Formula, Space group, Theory, Result
Co2Ca2GeC, #71, DFT-r2SCAN, V_zz(Ca) 2.70 ×10²¹ V/m²; EFG asymmetry parameter η at the Ca site 0.54; magnitude of e²qQ/h at the Ca site 2.67 MHz; highest ν_NQR(Ca) 0.554 MHz; V_zz(Co) -3.42 ×10²¹ V/m²; EFG asymmetry parameter η at the Co site 0.67
Cu3Au-type Au3Li, -, DFT-r2SCAN, V_zz(Li) 0.00 ×10²¹ V/m²
LaAu3In, Cmcm, DFT-r2SCAN, V_zz(La) -4.32 ×10²¹ V/m²; magnitude of e²qQ/h at the La site 21.5 MHz; highest ν_NQR(La) 4.58 MHz; V_zz(In) -9.34 ×10²¹ V/m²; EFG asymmetry parameter η at the In site 0.14
La3MnAl3Si2, P-62m, DFT-r2SCAN, V_zz(La) 8.43 ×10²¹ V/m²; EFG asymmetry parameter η at the La site 0.27; magnitude of e²qQ/h at the La site 42.0 MHz; highest ν_NQR(La) 8.93 MHz; V_zz(Mn) -3.71 ×10²¹ V/m²; EFG asymmetry parameter η at the Mn site 0.00
Zn2Ir3Y, #191, DFT-r2SCAN, V_zz(Y) 0.48 ×10²¹ V/m²; EFG asymmetry parameter η at the Y site 0.00; V_zz(Zn) -8.61 ×10²¹ V/m²; EFG asymmetry parameter η at the Zn site 0.00; magnitude of e²qQ/h at the Zn site 25.4 MHz; highest ν_NQR(Zn) 7.62 MHz
CrNpCl6, C2/m, r²SCAN+U+rVV10, V_zz(Cr) 0.155 ×10²¹ V/m²; EFG asymmetry parameter η at the Cr site 0.07; magnitude of e²qQ/h at the Cr site 0.561 MHz; highest ν_NQR(Cr) 0.281 MHz
Pt7Bi, Fm-3m, DFT-r2SCAN, V_zz(Bi) 0.00 ×10²¹ V/m²
HgBiYO4, #12, DFT-r2SCAN, V_zz(Y) 2.52 ×10²¹ V/m²; EFG asymmetry parameter η at the Y site 0.96; V_zz(Bi) 16.5 ×10²¹ V/m²; EFG asymmetry parameter η at the Bi site 0.28; magnitude of e²qQ/h at the Bi site 168 MHz; highest ν_NQR(Bi) 27.8 MHz
Al2Ag3Ca, #191, DFT-r2SCAN, V_zz(Al) -2.07 ×10²¹ V/m²; EFG asymmetry parameter η at the Al site 0.00; magnitude of e²qQ/h at the Al site 7.34 MHz; highest ν_NQR(Al) 2.20 MHz
Cu2NpCl6, P21/c, r²SCAN+U+rVV10, V_zz(Cu) -1.87 ×10²¹ V/m²; EFG asymmetry parameter η at the Cu site 0.81; magnitude of e²qQ/h at the Cu site 9.97 MHz; highest ν_NQR(Cu) 5.51 MHz
Al2Au4AgMn, #166, DFT-r2SCAN, V_zz(Mn) -0.62 ×10²¹ V/m²; EFG asymmetry parameter η at the Mn site 0.00; magnitude of e²qQ/h at the Mn site 4.98 MHz; highest ν_NQR(Mn) 1.49 MHz; V_zz(Ag) 1.09 ×10²¹ V/m²; EFG asymmetry parameter η at the Ag site 0.00
Hf4S, #13, DFT-r2SCAN, V_zz(S) 0.53 ×10²¹ V/m²; EFG asymmetry parameter η at the S site 1; magnitude of e²qQ/h at the S site 0.882 MHz; highest ν_NQR(S) 0.509 MHz
CrPaGe2O8, I-4m2, r²SCAN+U, V_zz(Cr) 4.81 ×10²¹ V/m²; EFG asymmetry parameter η at the Cr site 0.00; magnitude of e²qQ/h at the Cr site 17.4 MHz; highest ν_NQR(Cr) 8.72 MHz
Y2RuPdC, P4/mmm, DFT-r2SCAN, V_zz(Y) -15.1 ×10²¹ V/m²; EFG asymmetry parameter η at the Y site 0.52; V_zz(Ru) -30.1 ×10²¹ V/m²; EFG asymmetry parameter η at the Ru site 0.00; magnitude of e²qQ/h at the Ru site 334 MHz; highest ν_NQR(Ru) 100 MHz
Y5PS5, #12, DFT-r2SCAN, V_zz(P) -0.64 ×10²¹ V/m²; EFG asymmetry parameter η at the P site 0.69
GaZn7, #139, DFT-r2SCAN, V_zz(Ga) 0.77 ×10²¹ V/m²; EFG asymmetry parameter η at the Ga site 0.00; magnitude of e²qQ/h at the Ga site 3.18 MHz; highest ν_NQR(Ga) 1.59 MHz
InBa2O3Cl, #129, DFT-r2SCAN, V_zz(In) 4.51 ×10²¹ V/m²; EFG asymmetry parameter η at the In site 0.00; magnitude of e²qQ/h at the In site 84.2 MHz; highest ν_NQR(In) 14.0 MHz; V_zz(Cl) 1.35 ×10²¹ V/m²; EFG asymmetry parameter η at the Cl site 0.00
InK5O4, #59, DFT-r2SCAN, V_zz(In) 4.80 ×10²¹ V/m²; EFG asymmetry parameter η at the In site 0.34; magnitude of e²qQ/h at the In site 89.6 MHz; highest ν_NQR(In) 14.8 MHz
Na2SrVO9P2, #62, r²SCAN+U, V_zz(Na) -1.18 ×10²¹ V/m²; EFG asymmetry parameter η at the Na site 0.59; magnitude of e²qQ/h at the Na site 2.97 MHz; highest ν_NQR(Na) 1.57 MHz; V_zz(Sr) -6.86 ×10²¹ V/m²; EFG asymmetry parameter η at the Sr site 0.46
C15H8F2O, #31, r²SCAN+rVV10, V_zz(O) -14.2 ×10²¹ V/m²; EFG asymmetry parameter η at the O site 0.46; magnitude of e²qQ/h at the O site 8.76 MHz; highest ν_NQR(O) 2.53 MHz; V_zz(F) 27.0 ×10²¹ V/m²; EFG asymmetry parameter η at the F site 0.21
Zr3Y2Ge4, #14, DFT-r2SCAN, V_zz(Y) -2.41 ×10²¹ V/m²; EFG asymmetry parameter η at the Y site 0.91
AlPd2Sr2, #43, DFT-r2SCAN, V_zz(Sr) -7.07 ×10²¹ V/m²; EFG asymmetry parameter η at the Sr site 0.81; magnitude of e²qQ/h at the Sr site 52.1 MHz; highest ν_NQR(Sr) 8.21 MHz; V_zz(Al) -1.89 ×10²¹ V/m²; EFG asymmetry parameter η at the Al site 0.50
Sn4InCa, #65, DFT-r2SCAN, V_zz(Ca) 0.62 ×10²¹ V/m²; EFG asymmetry parameter η at the Ca site 0.61; magnitude of e²qQ/h at the Ca site 0.609 MHz; highest ν_NQR(Ca) 0.125 MHz; V_zz(In) 7.20 ×10²¹ V/m²; EFG asymmetry parameter η at the In site 0.57
DyCuTe2O6Cl, #14, r²SCAN+U, V_zz(Cu) -14.4 ×10²¹ V/m²; EFG asymmetry parameter η at the Cu site 0.16; magnitude of e²qQ/h at the Cu site 76.6 MHz; highest ν_NQR(Cu) 38.5 MHz; V_zz(Cl) 2.76 ×10²¹ V/m²; EFG asymmetry parameter η at the Cl site 0.95